First-principles data

Crystal	Space group	Functional	Remark	Result
hexagonal Ag1 F3 Ni1	P6$_3$/mmc, No. 194	DFT (PBE)	-	net magnetic moment 0.00 μB/formula unit
rhombohedral Cu3 Ni5	R-3m, No. 166	r2SCAN meta-GGA	-	net moment 2.70 μB per formula unit
SrNiAl4	Cmcm	r2SCAN meta-GGA	-	magnetic moment 0.00 μB per formula unit
Sc3VO6	Ia-3	r2SCAN+U	-	magnetic moment 0.00 μB per formula unit
trigonal S1 Se9 Sn3 V2	P3m1, No. 156	rev-vdW-DF2	another spin order may be lower	total magnetic moment per formula unit 2.23 μB
tetragonal As1 Pd4	P-42$_1$c, No. 114	r2SCAN meta-GGA	-	magnetic moment 0.00 μB/formula unit
tetragonal Cu8 In1	I4/mmm, No. 139	r2SCAN meta-GGA	-	magnetic moment 0.00 μB per formula unit
tetragonal Cu1 Ga3 P2 Se2	P-4m2, No. 115	r2SCAN meta-GGA	-	net moment 0.00 μB/formula unit
orthorhombic B4 Gd1 Os1	Pbam, No. 55	r2SCAN meta-GGA	-	total magnetic moment per formula unit 0.00 μB
trigonal Cu2 Pb1 S4 Si1	P3$_2$21, No. 154	DFT (PBEsol)	-	net magnetic moment per formula unit 0.00 μB
tetragonal Ga2 V1 Zn1	P4/mmm, No. 123	AM05	-	net moment 0.40 μB per formula unit
rhombohedral S9 Sc2 Zr3	R-3m, No. 166	r2SCAN+rVV10	-	magnetic moment 0.00 μB/formula unit
monoclinic Mn(OH)$_3$·H$_2$O	Pc, No. 7	r2SCAN meta-GGA	-	total spin moment 0.00 μB per formula unit
FeCoAu	Pmm2	DFT (PBEsol)	another spin order may be lower	magnetic moment 4.58 μB per formula unit
RbKCa4Cl10	C2/m	r2SCAN+rVV10	-	net moment per formula unit 0.00 μB
orthorhombic Fe1 La1 Li1 Te3	Cmcm, No. 63	r2SCAN meta-GGA	-	total spin moment per formula unit 0.00 μB